DFT results

phonons alone in PBEsol, with the spins held in order, at 300 K predicts that Heusler SnMnRh2 has an electron mean free path due to electron-phonon scattering at 300 K of 13.2 nm and an electron-phonon resistivity ρe-ph at T = 300 K of 14.16 micro-ohm cm.